Computed values

Tl2TeCl6 (space group #14) | DFT-PBE | unit cell volume 610.7 Å³ | number of formula units Z 2 | volume per atom 33.93 Å³
La2Ti2O7 (space group #4) | DFT-PBEsol | unit cell volume (Z = 4) 548.7 Å³ | volume per atom 12.47 Å³
Sm2CoZn4Sn (space group Cmcm) | DFT-PBE | unit cell volume 640.0 Å³ | number of formula units Z 4
ScTiMn4 (space group F-43m) | optB88-vdW | unit cell volume 315.2 Å³ | number of atoms in the cell 24
InCl3 (space group #12) | PBE+D3 | unit cell volume 433.3 Å³ | number of formula units Z 4
Ba3BiMn3N3 (space group Fmmm) | DFT-r2SCAN | unit cell volume 1695 Å³ | number of formula units Z 8 | volume per atom 21.19 Å³
CaPdO3 (space group #12) | vdW-DF | unit cell volume 266.1 Å³ | number of atoms in the cell 20
Ti3RePd2 (space group #123) | DFT-r2SCAN | unit cell volume (Z = 1) 92.84 Å³
BSiPN4 (space group #146) | DFT-r2SCAN | unit cell volume (hexagonal axes, 21 atoms) 245.3 Å³ | volume per atom 11.68 Å³
LiFeHfTiO6 (space group #146) | MACE-MPA-0 (machine-learned potential) | unit cell volume (hexagonal axes) 331.3 Å³ | number of formula units Z 3 | volume per atom 11.04 Å³
CuAlS2 (space group #194) | GAM | unit cell volume (8 atoms) 152.3 Å³
TiSe5 (space group #63) | PET-MAD-S 1.6+D3(BJ) (machine-learned potential) | unit cell volume 580.6 Å³ | number of atoms in the cell 24
Ca8NbMo15O32 (space group #12) | r²SCAN+U | unit cell volume (Z = 2) 1530 Å³ | volume per atom 13.66 Å³
Al6BSb7 (space group #160) | DFT-r2SCAN | unit cell volume (hexagonal axes) 1173 Å³ | number of atoms in the cell 42
CaLi2 (space group #227) | DFT-PBEsol | unit cell volume 652.3 Å³ | number of atoms in the cell 24 | volume per atom 27.18 Å³
GaAs | r²SCAN+rVV10 | unit cell volume 180.0 Å³ | number of atoms in the cell 8
Zn2Al2Se5 (space group #4) | DFT-r2SCAN | unit cell volume (18 atoms) 434.3 Å³ | volume per atom 24.13 Å³
Ba4Mg2Sb3As (space group #8) | DFT-PBEsol | unit cell volume 715.0 Å³ | number of formula units Z 2
Zn3Se2Te (space group #119) | Stillinger-Weber (force field) | unit cell volume (Z = 2) 296.7 Å³
NiFe (space group #59) | DFT-PBEsol | unit cell volume (4 atoms) 43.27 Å³ | volume per atom 10.82 Å³
W4Sb2Se11 (space group R3) | optB86b-vdW | unit cell volume (hexagonal axes) 1280 Å³ | number of atoms in the cell 51
ordered Al0.75In0.25 (space group #221) | DFT-PBE | unit cell volume (4 atoms) 76.71 Å³
CsPbBr3 (space group #140) | PET-OMAD-S (machine-learned potential) | unit cell volume 781.7 Å³ | number of formula units Z 4
Mg14TiCu (space group #38) | DFT-r2SCAN | unit cell volume 677.1 Å³ | number of atoms in the cell 32